hexagonal HfWN<sub>2</sub> [#187]; r2SCAN; min. optical phonon freq. at Γ (imag. as negative) 126.1 cm^-1
L12 Ag<sub>3</sub>In, -1% biaxial strain in the (001) plane; r2SCAN (remark: doubtful: the k-mesh, or the interpolation on it, may be too coarse); min. optical phonon freq. at Γ (imag. as negative) 84.28 cm^-1
trigonal NaGe<sub>2</sub> [#164], on the lattice of SrGe2; PBEsol; min. optical phonon freq. at Γ (imag. as negative) 104.4 cm^-1
orthorhombic InAlPAs [#25]; MACE-MPA-0 (machine-learned potential); min. optical phonon freq. at Γ (imag. as negative) 84.90 cm^-1
rhombohedral Sc<sub>2</sub>InAlN<sub>4</sub> [#160]; PET-MAD-S 1.6 (machine-learned potential); min. optical phonon freq. at Γ (imag. as negative) 120.7 cm^-1
trigonal AlBP<sub>2</sub> [#156]; PBEsol; min. optical phonon freq. at Γ (imag. as negative) 120.1 cm^-1; lattice thermal conductivity (κ<sub>xx</sub> + κ<sub>yy</sub> + κ<sub>zz</sub>)/3 at 300 K 56.56 W/mK; basal-plane (⊥ c) lattice thermal conductivity at T = 300 K 60.99 W/mK; average lattice thermal conductivity of the isotopically pure crystal at 300 K 57.36 W/mK
hexagonal W<sub>2</sub>NbC<sub>3</sub> [#187]; PBEsol; min. optical phonon freq. at Γ (imag. as negative) 134.4 cm^-1; ρ<sub>ph</sub>(300 K) in the ab plane 17.54 μΩ cm; phonon-limited resistivity along the c axis at 300 K 59.44 μΩ cm; λ<sub>e</sub>-ph 0.359; electron MFP at 300 K 6.812 nm
trigonal Al<sub>2</sub>BAs<sub>3</sub> [#156]; PBEsol; min. optical phonon freq. at Γ (imag. as negative) 61.28 cm^-1; lattice thermal conductivity (κ<sub>xx</sub> + κ<sub>yy</sub> + κ<sub>zz</sub>)/3 at 300 K 29.44 W/mK; basal-plane (⊥ c) lattice thermal conductivity at T = 300 K 31.85 W/mK; lattice thermal conductivity κ<sub>L</sub> along c at 300 K 24.61 W/mK; average lattice thermal conductivity of the isotopically pure crystal at 300 K 29.61 W/mK